crystal	symmetry	method	result
HfTiB4	I-4m2	SevenNet-0+D3(BJ) (machine-learned potential)	unit-cell volume 107.4 Å³; number of formula units Z 2; volume per atom 8.951 Å³
nickel cobalt silicide NiCoSi2	P4/mmm, #123	PBE	cell volume (Z = 1) 44.11 Å³; volume per atom 11.03 Å³
Y12MgNi6	Im-3	r2SCAN	conventional cell volume (Z = 2) 935.6 Å³
TiO2	Pnma	PBE	unit cell volume (12 atoms) 203.6 Å³; volume per atom 16.97 Å³